Calculated properties

zinc-blende GaAs, gallium-on-arsenic antisite by HSE06 (remark: another spin is within 0.1 eV) => total spin moment for q = +1 3 μ_B, total spin moment for q = 0 0 μ_B
InGaZnO<sub>4</sub> (P2/m), nitrogen incorporated on the oxygen sublattice paired with a zinc-site vacancy, ordered arrangement of the alloy atoms by HSE06 (remark: the host may rearrange around N_O–v_Zn(+1); N_O–v_Zn can rearrange into a lower defect) => total spin moment for q = +1 2 μ_B
diamond cubic Si, substitutional aluminum impurity paired with a substitutional indium impurity by HSE06 => total spin moment for q = 0 0 μ_B, total spin moment for q = -1 1 μ_B, total spin moment for q = -2 0 μ_B
monoclinic HfO<sub>2</sub>, tin incorporated on the hafnium sublattice paired with strontium incorporated on the hafnium sublattice by HSE06 (remark: some electrons of Sn_Hf–Sr_Hf(-4) may be the host's own) => total spin moment for q = -4 0 μ_B
hexagonal BN, carbon incorporated on the boron sublattice by HSE06 => total spin moment for q = +1 0 μ_B, total spin moment for q = 0 1 μ_B, total spin moment for q = -1 0 μ_B
HfZrO<sub>4</sub> (Pc), yttrium incorporated on the hafnium sublattice, ordered arrangement of the alloy atoms by HSE06 => total spin moment for q = 0 1 μ_B, total spin moment for q = -1 0 μ_B
cubic Sc<sub>2</sub>O<sub>3</sub> (Ia-3), oxygen-site vacancy paired with hydrogen at an interstitial site by HSE06 => total spin moment for q = +3 0 μ_B, total spin moment for q = -1 0 μ_B
4H-SiC (P6<sub>3</sub>mc), carbon-on-silicon antisite paired with magnesium incorporated on the silicon sublattice by HSE06 (remark: another spin is within 0.1 eV) => total spin moment for q = +1 3 μ_B, total spin moment for q = 0 2 μ_B
alpha-GaN, aluminum incorporated on the gallium sublattice paired with fluorine incorporated on the nitrogen sublattice by HSE06 => total spin moment for q = +2 0 μ_B, total spin moment for q = 0 0 μ_B
alpha-quartz SiO<sub>2</sub>, arsenic incorporated on the silicon sublattice paired with fluorine at an interstitial site by HSE06 => total spin moment for q = +1 1 μ_B, total spin moment for q = 0 0 μ_B
cubic Y<sub>2</sub>O<sub>3</sub> (Ia-3), germanium incorporated on the yttrium sublattice paired with nitrogen incorporated on the oxygen sublattice by HSE06 (remark: Ge_Y–N_O(+5) may not be converged) => total spin moment for q = +5 1 μ_B
A-La<sub>2</sub>O<sub>3</sub>, nitrogen incorporated on the oxygen sublattice paired with hydrogen at an interstitial site by HSE06 => total spin moment for q = 0 0 μ_B, total spin moment for q = -2 0 μ_B